DFT results

With DFT-r2SCAN, we obtain for amorphous CuLaMg (atomic ratio Cu:La:Mg = 64:23:13) (remark: a learned potential made the glass; this method failed its lab check) a total thermal conductivity (600 K) of 11.6 W/(m K).
Calculations on amorphous NiWN (atomic ratio Ni:W:N = 52:36:12) with DFT-r2SCAN (remark: a learned potential made the glass; this method failed its lab check) yield a total thermal conductivity (600 K) of 9.75 W/(m K).
Calculations on amorphous Ni55Zr26N10W9 with DFT-r2SCAN (remark: a learned potential made the glass; this method failed its lab check) yield a total thermal conductivity (600 K) of 8.28 W/(m K).
Calculations on amorphous WMo (atomic ratio W:Mo = 63:37) with DFT-r2SCAN (remark: a learned potential made the glass; some cells are partly ordered; this method failed its lab check) yield a total thermal conductivity (100 K) of 2.46 W/(m K), a total thermal conductivity (150 K) of 3.52 W/(m K), a total thermal conductivity (200 K) of 4.55 W/(m K), a total thermal conductivity (250 K) of 5.59 W/(m K), a total thermal conductivity (400 K) of 8.79 W/(m K) and a total thermal conductivity (500 K) of 11.0 W/(m K).